Within r²SCAN+D4, NO2Br (space group No. 59) is found to have a unit cell volume of 160.6 Å³, a number of formula units Z of 2 and a volume per atom of 20.07 Å³.
Pt4Cd3Al (space group No. 69) was studied in PBEsol, where its unit cell volume equals 513.9 Å³ and its number of formula units Z equals 4.
LiMnVF6 (space group No. 149) was studied in PBE, where its unit cell volume equals 104.1 Å³ and its number of formula units Z equals 1.
Ta2Mn2NbNi (space group No. 12) was studied in PBEsol, where its unit cell volume equals 167.4 Å³ and its number of formula units Z equals 2.
Within r2SCAN, CdThF6 (space group Fm-3m) is found to have a unit cell volume of 708.5 Å³ and a number of atoms in the cell of 32.
CdHgZn2Se3S (space group No. 6) was studied in MACE-MPA-0+D3(BJ) (machine-learned potential), where its unit cell volume (8 atoms) equals 199.1 Å³.
Within rev-vdW-DF2, TiWMoSi6 (space group No. 42) is found to have a unit cell volume of 498.5 Å³ and a number of formula units Z of 4.
Pd2TeSeO6 (space group No. 8) was studied in optB88-vdW, where its unit cell volume (Z = 2) equals 293.6 Å³.
TaSiP (space group No. 129) was studied in r2SCAN, where its unit cell volume equals 90.50 Å³ and its number of atoms in the cell equals 6.
Within PET-MAD-S 1.6 (machine-learned potential), TiWO4 (space group I-4m2) is found to have a unit cell volume (Z = 2) of 133.4 Å³ and a volume per atom of 11.12 Å³.
AgCuAl2Te4 (space group No. 82) was studied in PBEsol, where its unit cell volume (16 atoms) equals 452.9 Å³.
stannite Cu2HgSnSe4 was studied in PET-OMAD-S (machine-learned potential), where its unit cell volume (Z = 2) equals 385.8 Å³.
Within EAM (force field), Pt8CuAg (space group No. 83) is found to have a unit cell volume (Z = 1) of 146.0 Å³.
Within PBEsol, Ga6Se7 (space group No. 11) is found to have a unit cell volume of 549.5 Å³ and a number of formula units Z of 2.
Sr2MnTeO6 (space group No. 87) was studied in HSE06 (remark: not the ground state), where its unit cell volume equals 259.5 Å³ and its number of atoms in the cell equals 20.
Within PBEsol, HfZnGa2 (space group No. 123) is found to have a unit cell volume of 64.22 Å³ and a number of formula units Z of 1.